Simulation summary

crystal	symmetry	case	functional	remark	result
La2PtAg3	Pmm2, no. 25	-	DFT-r2SCAN	-	volume per atom 24 A^3/atom
V5Ge	Cmmm	-	DFT-r2SCAN	metallic, and in good metals electrons carry most of the heat	κe (Wiedemann–Franz, 300 K) 15 W/m-K; K/G 2.55; compressional wave velocity 6.48 km/s; transverse wave speed cT 3.29 km/s; average acoustic velocity 3.69 km/s; Debye temp. 462 K; κ_min 1.3 W/m-K
MoTa4NbC6	P3m1, no. 156	-	DFT-PBEsol	-	ΔHf -0.5 eV/atom
Mg2SeS	Pca2_1, no. 29	2 + 2 superlattice	DFT-r2SCAN	-	calculated bandgap 3.6 eV
Sr2IrNiO6	I4/m	-	DFT-PBEsol	-	volume per atom 12 A^3/atom
Y2Ru3Pt	R-3m, no. 166	-	DFT-PBEsol	-	ΔHf -0.5 eV/atom
SrCaSi	Pnma, no. 62	Sr vacancy (V_{Sr})	r2SCAN with HSE06 band edges	further charges may be stable	no-phonon line energy for electron trapping by the defect in charge state +2 0.60 eV; relaxation energy for electron capture in charge state +2 0.68 eV
LaPt2PdSi2	P-3m1, no. 164	-	DFT-r2SCAN	-	ΔHf -1.0 eV/atom
CdZn2SeTe2	P2, no. 3	+1.2% uniaxial strain along [010]	PET-OMAD-S (machine-learned potential)	-	strain energy 0.740 meV/atom; uniaxial stress σ (positive in tension) 0.768 GPa
Sr4GeTe5	I4	-	r2SCAN and r2SCAN+rVV10	-	ε(0) 32
Ra2SrNpO6	P2_1/c, no. 14	-	r2SCAN+U	-	⟨q_Bader⟩(Ra) 1.63 e; ⟨q_Bader⟩(Sr) 1.60 e; ⟨q_Bader⟩(Np) 2.77 e; ⟨q_Bader⟩(O) -1.27 e
Bi2As2Se3Te3	R3m, no. 160	-	rev-vdW-DF2	-	volume per atom 28 A^3/atom